First-principles data

Formula; Symmetry; Case; Theory; Remark; Result
Ba3SrSi8O8N8; P1, No. 1; -; r2SCAN; -; total (electronic + ionic) dielectric constant 11.0
SrCuIn5; P4/nmm, No. 129; -; r2SCAN; -; average volume per atom 25.5 Å3/atom
BaMg2P2; P-3m1, No. 164; native P interstitial (P_i); r2SCAN+rVV10 with HSE06 band edges; further charges may be stable; "ZPL (h⁺ capture at q = -1) 1.03 eV; Franck–Condon shift for hole capture at charge -1 0.29 eV; average vibrational quantum for hole capture by a center of charge -1 34 meV; classical activation barrier to radiationless hole capture at a centre of charge -1 0.47 eV; vertical emission energy for radiative hole capture by the -1 state 0.74 eV; PL FWHM (300 K, hole capture, initial charge -1) 0.31 eV"
WMnAl; I4mm, No. 107; -; r2SCAN; -; "PDOS(EF) of tungsten 5d orbitals per eV per atom of W 0.42; PDOS(EF) of manganese 3d orbitals per eV per atom of Mn 0.60; PDOS(EF) of aluminum 3p orbitals per eV per atom of Al 0.063"
cubic zinc sulfide (110)/orthorhombic barium zinc oxysulfide (010) interface; -; -; r2SCAN+rVV10; -; "work of interfacial separation 0.324 J/m2; shortest nearest-neighbour distance across the interface 2.44 Å; dipole potential step across the interface 0.726 eV"
NaGaS2; P-3m1, No. 164; -; WC; -; frequency of the lowest Γ-point optical mode (negative values denote imaginary frequencies) 128.4 1/cm
Sr5Si2P; I4/mcm; -; HSE06; -; theoretical E_gap 0.00 eV
BaAu2Ga2; P4/nmm; -; r2SCAN; -; density ρ 9.74 g/cm³
amorphous Ti55N25Si20; -; -; r2SCAN; a learned potential made the glass; density ρ 4.48 g/cm³
HfSnF6; P2/c, No. 13; -; r2SCAN+rVV10; -; "E_above_hull 0.0 meV/atom; E_coh per atom 5.43 eV atom⁻¹; density ρ 6.41 g/cm³; SOC-corrected formation energy -3.485 eV atom⁻¹"
CaY2As2; P4/mbm; -; r2SCAN; -; "interband contribution to ε2 at 3 eV 7.7; interband contribution to ε2 at 5 eV 9.3"
MoRu2Ni; Imm2; (100) surface, 8.1 Å film; PBEsol; -; N(E) within ~0.2 eV of EF 1.235 states/eV per atom
CaRuO4(111) surface; Pbcn, No. 60; half a plane of O termination above O, half a plane of O and 2 O, from the bulk band edges; HSE06; -; CBM depth below vacuum 5.18 eV
Cu2CoI4; Fmm2, No. 42; (001)-plane biaxial strain: +1.5%; MACE-MPA-0 (machine-learned potential); -; "ΔE vs. the undeformed cell 0.931 meV/atom; average of the two in-plane principal stresses (tension taken as positive) 0.312 GPa"
Rb2NaAuF6; I4/m, No. 87; -; r2SCAN; -; average volume per atom 16.8 Å3/atom
ferroelectric orthorhombic hafnium dioxide; -; La–Mg defect pair (LaHf–MgHf); r2SCAN; the host may rearrange around La_Hf–Mg_Hf(+1); ε(0/1+) − Ev 0.00 eV
CuTiPSe5; P-1, No. 2; Cu antisite on the Ti site (CuTi), Wyckoff position 2i (0.23, 0.5, 0.5); r2SCAN+rVV10 with HSE06 band edges; further charges may be stable; "ZPL (h⁺ capture at q = -2) 0.72 eV; Franck–Condon shift for hole capture at charge -2 0.14 eV; average vibrational quantum for hole capture by a center of charge -2 19 meV; lower-bound estimate of the Huang–Rhys parameter S for hole trapping in charge state -2 7.4; classical activation barrier to radiationless hole capture at a centre of charge -2 0.60 eV; vertical emission energy for radiative hole capture by the -2 state 0.58 eV"
Ag2Au3Zn3; Immm, No. 71; -; r2SCAN; -; "principal EFG component Vzz at the Ag site -1.04 ×10²¹ V/m²; ηQ(Ag) 0.09"
C12H14N4O6Zn; P-1, No. 2; P = 1 GPa; PET-OMAD-S+D3(BJ) (machine-learned potential); without LO-TO splitting; highest Γ-point phonon frequency 3129 1/cm
caesium carbonate; Pnma, No. 62; valence-band holes; HSE06 + spin-orbit coupling; The holes are so heavy that they may hop rather than move in bands, which the calculation assumes; "thermopower at 600 K for a doping level of 1e+18 cm⁻³ 807 uV/K; thermopower at 600 K for a doping level of 1e+19 cm⁻³ 609 uV/K; thermopower at 600 K for a doping level of 1e+20 cm⁻³ 410 uV/K; thermopower at 600 K for a doping level of 1e+21 cm⁻³ 208 uV/K"
La5AgSn3; P63/mcm, No. 193; -; r2SCAN; -; average volume per atom 31.9 Å3/atom
TiTa2W3; P-3m1, No. 164; -; PET-OMat-S (machine-learned potential); -; average volume per atom 16.8 Å3/atom
GaMo3Se3; P-3, No. 147; -; r2SCAN+rVV10; -; average volume per atom 20.7 Å3/atom
FePtAs6; C2/m, No. 12; -; r2SCAN; -; "E_above_hull 0.0 meV/atom; E_coh per atom 3.75 eV atom⁻¹; density ρ 7.84 g/cm³; SOC-corrected formation energy -0.302 eV atom⁻¹"